Computed values

crystal	case	theory	density of states N(E) averaged over approximately E$_{F}$ ± 0.2 eV [states/eV per atom]	elastic strain energy [meV atom⁻¹]	mean in-plane stress (negative in compression) [GPa]
C40 titanium disilicide	-1% biaxial strain in the (10-10) plane	r2SCAN+D3(BJ)	0.358	3.790	-4.503